Calculations on CuIn₃P₂S₂ (P-4m2) with DFT (r2SCAN) yield a phonon band centre of 195 cm-1, a θD (from mean phonon frequency) of 374 K, a widest gap in the phonon density of states of 42 cm-1, a vibrational zero-point energy of 36.2 meV/atom and a heat capacity per unit mass at constant volume and 298 K of 0.341 J/(g K).
Calculations on Ho(CH₃ON)₂(HCO₂)₃ (C2) with DFT (r2SCAN) yield a nitrogen phonon band centre of 643 cm-1, a hydrogen phonon band centre of 1668 cm-1, a holmium phonon band centre of 132 cm-1, a carbon phonon band centre of 910 cm-1 and an oxygen phonon band centre of 475 cm-1.
Calculations on CuIn₂PS₂ (I-4m2) with DFT (r2SCAN) yield a copper phonon band centre of 101 cm-1, an indium phonon band centre of 122 cm-1, a phosphorus phonon band centre of 300 cm-1 and a sulfur phonon band centre of 254 cm-1.
Calculations on MoAl3 (C2/m) with DFT (r2SCAN) yield a phonon band centre of 271 cm-1, a θD (from mean phonon frequency) of 520 K, a widest gap in the phonon density of states of 0 cm-1, a vibrational zero-point energy of 50.4 meV/atom and a heat capacity per unit mass at constant volume and 298 K of 0.485 J/(g K).